DFT results

Ga1 In1 Sb2 in #156 | DFT (LDA) | unit cell volume 123.0 Å³ | number of formula units Z 1 | volume per atom 30.74 Å³
Ga3 Pd1 Sr1 in #63 | DFT-r2SCAN | cell volume V (20 atoms) 402.6 Å³
La2CuSi in Fm-3m | DFT-r2SCAN | unit cell volume (16 atoms) 401.3 Å³ | volume per atom 25.08 Å³
Ge2 Li2 Mg1 Si1 in #160 | PET-OMat-S (machine-learned potential) | cell volume (hexagonal axes, Z = 3) 344.9 Å³ | volume per atom 19.16 Å³
B3 P2 Sb1 in #44 | WC | volume of the conventional unit cell 160.3 Å³ | number of atoms in the cell 12 | volume per atom 13.35 Å³
Mn2 Ni1 Sn1 in #40 | PET-OMat-S (machine-learned potential) | unit cell volume (16 atoms) 225.6 Å³
Ba1 Bi1 Li1 in #187 | DFT-r2SCAN | volume of the conventional unit cell (3 atoms) 102.1 Å³
Cd3 Pd2 in #164 | DFT-HSE06 | volume of the conventional unit cell (5 atoms) 99.96 Å³
GeSi5C6 in P31m | PET-OMAD-S+D3(BJ) (machine-learned potential) | cell volume (12 atoms) 125.0 Å³
As1 Ga5 Sb4 in #119 | PET-MAD-S 1.6 (machine-learned potential) | conventional cell volume 552.6 Å³ | number of formula units Z 2
Ge1 O4 Si1 in #65 | DFT-PBEsol | volume of the conventional unit cell (12 atoms) 103.4 Å³ | volume per atom 8.616 Å³
As1 Ga1 In3 Sb3 in #6 | DFT-PBEsol | unit cell volume 251.7 Å³ | number of formula units Z 1
K2ZnSb(SH)S3 in P-1 | DFT-r2SCAN | volume of the conventional unit cell 445.7 Å³ | number of atoms in the cell 18
H1 Si1 in #164 | r²SCAN+D3(BJ) | cell volume V 63.80 Å³ | number of formula units Z 2 | volume per atom 15.95 Å³
Al1 Ga1 N1 P1 in #187 | PET-OMAD-S (machine-learned potential) | unit cell volume (4 atoms) 61.38 Å³
pyrite FeS2 | DFT-r2SCAN | volume of the unit cell (Z = 4) 157.7 Å³